Computed values

## Cs₅AsSe₄Cl₂ (Amm2)
r²SCAN+rVV10 results
hole mass (along b): 2.0 m_e
hole mass (along c): 3.4 m_e
hole mass (along a): 45 m_e

## Zn₂Pt₂Ti (Cmmm)
r²SCAN results
plasma frequency: 5.31 eV
rms Fermi velocity: 6.30 ×10⁵ m/s
resistivity times mean free path: 11.6 ×10⁻¹⁶ Ω m²
lowest plasma frequency: 3.47 eV
highest plasma frequency: 6.42 eV
resistivity times mean free path along best axis: 8.88 ×10⁻¹⁶ Ω m²

## InNiCoCd (F4̄3m)
PET-OMat-S (machine-learned potential) results
remark: not the ground state
bulk modulus: 113 GPa

## Ta₆O (C2/m)
HISS results
computed band gap: 0.00 eV

## Sr₃BaO₄ (Cmmm), oxygen vacancy defect, 4h site at (0.26, 0, 0.5), under the most favorable growth conditions for the defect
r²SCAN with HSE06 band edges results
remark: further charges may be stable
formation energy with Fermi level in mid gap: -0.80 eV

## GaBa₂Sb₂ (C2/m)
r²SCAN+rVV10 results
absorption of a small sphere in water (400 to 700 nm): 12 μm²/μm³
absorption of a small sphere in water (700 to 1350 nm): 5.0 μm²/μm³

## C₁₈H₁₂N₂NiS₂ (P2₁/c)
r²SCAN+rVV10 results
mean electron mass: 4.50 electron masses

## HfIn2Ga (I4/mmm)
r²SCAN results
elastic constant (C11): 160 GPa
elastic constant (C12): 90.9 GPa
elastic constant (C13): 49.5 GPa
elastic constant (C33): 171 GPa
elastic constant (C44): 63.6 GPa
elastic constant (C66): 90.9 GPa

## Al₂ZnB₂₈ (P1)
r²SCAN results
density: 2.89 g/cm³

## PdNa₂C₂ (P3̄m1), calculated at 300 K
r²SCAN results
cubic forces at classical thermal displacements percent of harmonic: 19

## Rh₂Mo (Cmcm)
vdW-DF3-opt1 results
density of states within about 0.2 eV of the Fermi level: 0.890 states/eV per atom

## IrMgSr₂O₆ (I4/m)
HSE results
computed band gap: 1.53 eV

## Ga₆Au₃Sr₂ (P6̄2m)
r²SCAN results
states at the Fermi level: 0.37 per eV per atom

## Ba₆GeS₂Cl₃ (C2/m)
r²SCAN+rVV10 results
volume: 33.8 Å³ per atom

## lanthanum silver oxysulfide (P4/nmm)
GGA-PBEsol results
remark: without LO-TO splitting
top optical phonon: 453 cm⁻¹

## SnAuNb₂ (I4/mmm)
r²SCAN results
nearest neighbours (Au–Sn): 2.87 Å
nearest neighbours (Nb–Nb): 2.87 Å